Computed values

tetragonal Ta2MnCo9 [P4/mmm, No. 123] by r²SCAN → 5d-projected local density of states at the Fermi level per eV per tantalum atom 0.22, 3d-projected local density of states at the Fermi level per eV per manganese atom 0.63, 3d-projected local density of states at the Fermi level per eV per cobalt atom 0.74
orthorhombic Ti3FeC [Cmcm, No. 63] by r²SCAN → 3d-projected local density of states at the Fermi level per eV per titanium atom 0.70, 3d-projected local density of states at the Fermi level per eV per iron atom 0.56, 2p-projected local density of states at the Fermi level per eV per carbon atom 0.061
monoclinic Ru2Rh [Cm, No. 8] by r²SCAN → 4d-projected local density of states at the Fermi level per eV per ruthenium atom 0.82, 4d-projected local density of states at the Fermi level per eV per rhodium atom 0.75
YPd4CuAl2 [R-3m] by r²SCAN → 4d-projected local density of states at the Fermi level per eV per yttrium atom 0.82, 4d-projected local density of states at the Fermi level per eV per palladium atom 0.22, 3d-projected local density of states at the Fermi level per eV per copper atom 0.18, 3p-projected local density of states at the Fermi level per eV per aluminum atom 0.54
orthorhombic TiInBi [Fddd, No. 70] by r²SCAN → 3d-projected local density of states at the Fermi level per eV per titanium atom 1.26, 5s-projected local density of states at the Fermi level per eV per indium atom 0.038, 5p-projected local density of states at the Fermi level per eV per indium atom 0.25, 6s-projected local density of states at the Fermi level per eV per bismuth atom 0.024, 6p-projected local density of states at the Fermi level per eV per bismuth atom 0.35
CsPd2Bi [Pmmn] by r2SCAN+rVV10 → 4d-projected local density of states at the Fermi level per eV per palladium atom 0.42, 6s-projected local density of states at the Fermi level per eV per bismuth atom 0.040, 6p-projected local density of states at the Fermi level per eV per bismuth atom 1.03
tetragonal Sr2AgAl7 [P4mm, No. 99] by r²SCAN → 4d-projected local density of states at the Fermi level per eV per strontium atom 0.24, 4d-projected local density of states at the Fermi level per eV per silver atom 0.039, 3p-projected local density of states at the Fermi level per eV per aluminum atom 0.20
tetragonal Y4TiCo5 [P4/mmm, No. 123] by r²SCAN → 4d-projected local density of states at the Fermi level per eV per yttrium atom 0.40, 3d-projected local density of states at the Fermi level per eV per titanium atom 0.64, 3d-projected local density of states at the Fermi level per eV per cobalt atom 0.22
tetragonal HfTiCuAu [P4mm, No. 99] by r²SCAN → 5d-projected local density of states at the Fermi level per eV per hafnium atom 0.56, 3d-projected local density of states at the Fermi level per eV per titanium atom 0.78, 3d-projected local density of states at the Fermi level per eV per copper atom 0.046, 5d-projected local density of states at the Fermi level per eV per gold atom 0.052
tetragonal Pt12AuIn3 [P4/mmm, No. 123] by r²SCAN → 5d-projected local density of states at the Fermi level per eV per platinum atom 1.06, 5d-projected local density of states at the Fermi level per eV per gold atom 0.43, 5s-projected local density of states at the Fermi level per eV per indium atom 0.19, 5p-projected local density of states at the Fermi level per eV per indium atom 0.12
cubic Ti2Ni [Fd-3m, No. 227] by r²SCAN → 3d-projected local density of states at the Fermi level per eV per titanium atom 1.18, 3d-projected local density of states at the Fermi level per eV per nickel atom 0.48
hexagonal Sc3Ru3Ge2P [P-62m, No. 189] by r²SCAN → 3d-projected local density of states at the Fermi level per eV per scandium atom 0.31, 4d-projected local density of states at the Fermi level per eV per ruthenium atom 0.64, 4s-projected local density of states at the Fermi level per eV per germanium atom 0.008, 4p-projected local density of states at the Fermi level per eV per germanium atom 0.19, 3p-projected local density of states at the Fermi level per eV per phosphorus atom 0.083
trigonal Fe2Co3Ge [P-3m1, No. 164] by r²SCAN → 3d-projected local density of states at the Fermi level per eV per iron atom 0.11, 3d-projected local density of states at the Fermi level per eV per cobalt atom 0.095, 4s-projected local density of states at the Fermi level per eV per germanium atom 0.033, 4p-projected local density of states at the Fermi level per eV per germanium atom 0.22
orthorhombic Ba2Zn3Al5 [Ibam, No. 72] by r²SCAN → 5d-projected local density of states at the Fermi level per eV per barium atom 0.60, 3d-projected local density of states at the Fermi level per eV per zinc atom 0.013, 3p-projected local density of states at the Fermi level per eV per aluminum atom 0.40
cubic Zn7In [Fm-3m, No. 225] by r²SCAN → 3d-projected local density of states at the Fermi level per eV per zinc atom 0.009, 5s-projected local density of states at the Fermi level per eV per indium atom 0.097, 5p-projected local density of states at the Fermi level per eV per indium atom 0.35
rhombohedral Ti2GaC [R-3m, No. 166] by r²SCAN → 3d-projected local density of states at the Fermi level per eV per titanium atom 0.48, 4s-projected local density of states at the Fermi level per eV per gallium atom 0.020, 4p-projected local density of states at the Fermi level per eV per gallium atom 0.18, 2p-projected local density of states at the Fermi level per eV per carbon atom 0.038